Simulation summary

compound	space group	system	method	remark	result
B6P	R-3m	C on P's site, in the growth that favours it most	r²SCAN with HSE06 band edges	-	defect formation energy of the 0 charge state for E_F at the valence band edge 2.01 eV; defect formation energy of the -1 charge state for E_F at the valence band edge 2.15 eV
Tl2CdGeTe4	I-42m	at 300 K	r²SCAN+rVV10	-	median v_g of heat-carrying phonons along the κ_max direction 0.99 km s⁻¹; median phonon scattering time for heat-carrying modes in the direction of best heat conduction 2.1 ps
AgWP2O8	C2/m, No. 12	-	r²SCAN+U and HSE06	-	highest polar longitudinal optical phonon frequency 1283 cm⁻¹
Al9HfY2	P4/mmm, No. 123	-	DFT (r2SCAN)	-	principal component of the electric field gradient at the yttrium site 1.82 ×10²¹ V/m²; asymmetry parameter η of the Y EFG tensor 0.00; principal component of the electric field gradient at the hafnium site -8.29 ×10²¹ V/m²; asymmetry parameter η of the Hf EFG tensor 0.00; size of the Hf NMR quadrupolar coupling C_Q 676 MHz; highest ν_NQR(Hf) 145 MHz
Nb2LaO6	C2/m, No. 12	-	DFT (r2SCAN)	-	orbital-resolved DOS at E_F for La 5d (eV⁻¹ per La atom) 0.008; orbital-resolved DOS at E_F for La 4f (eV⁻¹ per La atom) 0.003; orbital-resolved DOS at E_F for Nb 4d (eV⁻¹ per Nb atom) 0.25; orbital-resolved DOS at E_F for O 2p (eV⁻¹ per O atom) 0.025
PbK3Rb3Br8	R-3m, No. 166	-	r²SCAN+rVV10	-	formation energy from the elements -1.8 eV/atom
Mg2BN2Br	C2/c, No. 15	hole carriers	r²SCAN+SOC	-	largest ratio of power factor to scattering time at 300 K 14 ×10¹⁰ W/(m K² s); largest ratio of power factor to scattering time at 600 K 25 ×10¹⁰ W/(m K² s); largest ratio of power factor to scattering time at 900 K 31 ×10¹⁰ W/(m K² s)
MgO (magnesium oxide)	Fm-3m, No. 225	O self-interstitial (O_i)	r²SCAN with HSE06 band edges	further charges may be stable	PL FWHM (300 K, hole capture, initial charge -2) 0.86 eV
GeF2(011) (P212121)/MgF2(100) (P42/mnm)	-	-	r²SCAN+rVV10	-	work of separation (WoS) 0.560 J/m2; minimum distance across the interface d_min 2.00 angstrom; interfacial dipole energy -0.489 eV
Sr4BaS5	Immm, No. 71	-	r²SCAN+rVV10	-	formation energy from the elements -2.5 eV/atom
GaZn2	Pnma, No. 62	-	DFT (r2SCAN)	-	average interband dielectric loss factor ε″ over the 800–2500 nm band 26
AuSn4(110) (Ccce)/HgCdO2(100) (C2/m) Schottky contact	-	-	r²SCAN+rVV10 with HSE06 band edges	this method failed a lab check: a barrier's change between two metals on one substrate	electron Schottky barrier -0.0911 eV; hole Schottky barrier 1.94 eV
alpha-ThSi2-type strontium disilicide	-	hole carriers	HSE06+SOC	-	absolute Seebeck coefficient S(T = 900 K) at doping level N = 1e+18 cm⁻³ -3 μV/K; absolute Seebeck coefficient S(T = 900 K) at doping level N = 1e+19 cm⁻³ -3 μV/K; absolute Seebeck coefficient S(T = 900 K) at doping level N = 1e+20 cm⁻³ -3 μV/K; absolute Seebeck coefficient S(T = 900 K) at doping level N = 1e+21 cm⁻³ -2 μV/K
Sn3Ba4O10	Cmce, No. 64	-	DFT (r2SCAN)	-	5p-projected electron count per Ba site in the occupied bands 5.9; centroid of the occupied Ba 5p PDOS (E_VBM = 0) -10.59 eV; 5s-projected electron count per Sn site in the occupied bands 0.7; centroid of the occupied Sn 5s PDOS (E_VBM = 0) -5.83 eV; 5p-projected electron count per Sn site in the occupied bands 0.9; centroid of the occupied Sn 5p PDOS (E_VBM = 0) -3.15 eV
C8H24O4P2S	P42/nmc	-	r²SCAN+rVV10	-	theoretical smallest direct gap 4.62 eV
Fe3Ni12Cu	P4/mmm	-	r²SCAN+SOC	-	spin contribution to the magnetization 1.17 T
beta-cadmium diphosphide	-	Se-on-P substitution (Se_P), crystallographic site 8b, atomic coordinates (0.02, 0.02, 0.63)	r²SCAN with HSE06 band edges	further charges may be stable	PL FWHM (300 K, hole capture, initial charge -1) 0.41 eV
SeBr2Cl3F6	C2/m, No. 12	-	r²SCAN+rVV10	-	principal component of the electric field gradient at the selenium site 0.21 ×10²¹ V/m²; asymmetry parameter η of the Se EFG tensor 0.68; principal component of the electric field gradient at the bromine site -75.6 ×10²¹ V/m²; asymmetry parameter η of the Br EFG tensor 0.32; size of the Br NMR quadrupolar coupling C_Q 564 MHz; highest ν_NQR(Br) 287 MHz
NiCoZr2	P21/m, No. 11	+1% biaxial (001) strain at constant perpendicular cell length	hybrid DFT (HSE06)	-	theoretical E_g 0.0 eV
RhAgF6	Fm-3m, No. 225	-	DFT (r2SCAN)	-	volume 18 Å3/atom
PtCoY2Si4	Amm2, No. 38	-	DFT (r2SCAN)	-	elastic modulus c44 69.3 GPa; elastic modulus c55 70.7 GPa; elastic modulus c66 56.5 GPa
K2PaF7	C2/c	-	DFT (r2SCAN)	-	mean Bader charge on potassium atoms 0.91 e; mean Bader charge on protactinium atoms 3.31 e; mean Bader charge on fluorine atoms -0.73 e
CuHg2AlS4	I-4	at 300 K	DFT (r2SCAN)	-	median free path ℓ of the phonons that carry heat 51 nm; median velocity of the phonons responsible for heat conduction 1.7 km s⁻¹; median τ_ph (heat carriers) 22 ps
MnAcCsS4	P21/m, No. 11	-	r²SCAN+rVV10	-	effective mass of electrons 19.00 m_e
Au2Pd5La	I4/mmm, No. 139	-	DFT (r2SCAN)	-	spectral width of the hyperbolic regime 0.00 eV; average interband dielectric loss factor ε″ over the 800–2500 nm band 33
Yb2CN2Cl2	C2/m, No. 12	-	HSE06+BSE	-	E_b (lowest direct exciton) 1.845 eV; refractive index n at 589 nm with electron-hole interaction 1.971
Rh2Si on Ge(001)	-	-	r²SCAN with HSE06 band edges	-	electron Schottky barrier 0.62 eV; hole Schottky barrier 0.03 eV
Au2TlRbI4	I222, No. 23	-	PET-OMAD-S (machine-learned potential)	-	formation energy from the elements -0.6 eV/atom
BiSrO3	C2/c, No. 15	electron transport	HSE06+SOC	-	largest ratio of power factor to scattering time at 300 K 5.5 ×10¹⁰ W/(m K² s); largest ratio of power factor to scattering time at 600 K 17 ×10¹⁰ W/(m K² s); largest ratio of power factor to scattering time at 900 K 31 ×10¹⁰ W/(m K² s)
Pt2TiScSr	I-4m2, No. 119	-	DFT (r2SCAN)	-	orbital-resolved DOS at E_F for Sr 4d (eV⁻¹ per Sr atom) 0.43; orbital-resolved DOS at E_F for Sc 3d (eV⁻¹ per Sc atom) 0.64; orbital-resolved DOS at E_F for Ti 3d (eV⁻¹ per Ti atom) 1.36; orbital-resolved DOS at E_F for Pt 5d (eV⁻¹ per Pt atom) 0.10
Ba2MgS3	Pnma	at 600 K	r²SCAN+rVV10	-	lattice thermal conductivity κ_L in the a direction 1.1 W/m·K; κ_L,b 1.7 W/m·K; lattice thermal conductivity along [001] 0.94 W/m·K
Ga3AlP4	P-43m	interstitial Ga	r²SCAN with HSE06 band edges	further charges may be stable	zero-phonon line for electron capture in charge state +2 1.70 eV; lattice relaxation energy for electron capture by the +2 charge state 0.13 eV; luminescence band maximum for radiative capture of an electron by the defect with charge +2 1.57 eV; emission FWHM at 300 K for electron capture in charge state +2 0.19 eV